| Compound | Symmetry | Case | Theory | Remark | Result |
|---|---|---|---|---|---|
| Y2Rh4Ga3Al | No. 115 | - | r2SCAN | - | Ga 4p PDOS per atom integrated over occupied states 2.2; gallium 4p band centre (filled states only, Fermi level at zero) -3.13 eV; Al 3p PDOS per atom integrated over occupied states 1.9; aluminum 3p band centre (filled states only, Fermi level at zero) -3.48 eV |
| VMnPd14 | No. 123 | - | r2SCAN | - | density of states at the Fermi level 1.01 per eV per atom |
| corundum-type gallium oxide | - | +0.75% [0001]/[11-20] shear strain | PET-OMAD-S (machine-learned potential) | - | E_strain 0.148 meV/atom; σ_shear 0.619 GPa |
| MoCuP2 | No. 194 | - | r2SCAN | - | Im ε_inter at ħω = 0.5 eV 14; Im ε_inter at ħω = 0.75 eV 16; Im ε_inter at ħω = 1 eV 24; Im ε_inter at ħω = 1.25 eV 25; Im ε_inter at ħω = 1.5 eV 17; Im ε_inter at ħω = 2 eV 15 |
| FeCu5 | C2/m | - | r2SCAN | - | d(log moment)/d(log volume) 0.47; bulk modulus 160 GPa |
| Be6TeS5 | No. 156 | - | r2SCAN | - | magnetization M 0.0 Bohr magnetons per atom |
| Pd3Au2Al4 | C2/m | - | r2SCAN | - | minimum Pd–Al interatomic distance 2.56 Å; minimum Au–Al interatomic distance 2.68 Å |
| Ba3SrSn4O12 | Pmmm | - | r2SCAN shifted to the HSE06 gap | - | theoretical absorption threshold measured from the band-gap energy 0.60 eV; energy at which direct absorption first reaches 10 per micrometre 5.47 eV; direct absorption coefficient at 589 nm 0.00 per μm; maximum theoretical PV efficiency for a 0.5-micrometer-thick absorber (direct absorption only) 2.1 % |
| CaLaAgIn | No. 216 | - | r2SCAN | - | unscreened intraband plasma energy 3.93 eV; energy of the lowest-lying plasmon 10.50 eV; plasmonic figure of merit −ε′/ε″ at 633 nm 0.05; solar energy absorption of an opaque layer 44 %; visible light transmittance of a 10 nm film 25 %; average interband ε₂ between 800 and 2500 nm 22 |
| oxygen difluoride (OF2) | No. 141 | P = 2 GPa | HSE06+D3 | - | ρ 2.109 g/cm^3 |
| Sr3Ca3CoCu2Al3 | Cm | - | SevenNet-0 (machine-learned potential) | - | K_0 21 GPa |
| cubic cesium manganese chloride | - | - | LDA+U | - | magnetization M 0.0 Bohr magnetons per atom |
| Ag3HfF7 | No. 8 | silver vacancy, 4b position, fractional coordinates 0.01, 0.21, 0.6, optimal growth conditions for forming the defect | r2SCAN with HSE06 band edges | further charges may be stable | defect formation energy E^f for a mid-gap Fermi level 0.05 eV |
| Pd2Pt4Bi | No. 12 | - | r2SCAN | - | Bi 6p PDOS per atom integrated over occupied states 3.0; bismuth 6p band centre (filled states only, Fermi level at zero) -4.75 eV |
| zinc-blende BN (110) on a cubic ZrO2 (110) substrate | - | - | r2SCAN+rVV10 with HSE06 band edges | - | valence band lineup (film measured from the substrate) 1.35 eV; conduction band lineup (film measured from the substrate) 2.15 eV |
| Ag2SiTe3 | No. 9 | silicon vacancy, at the defect's most favorable μ limit | r2SCAN+rVV10 with HSE06 band edges | - | defect formation energy E^f for a mid-gap Fermi level 0.95 eV |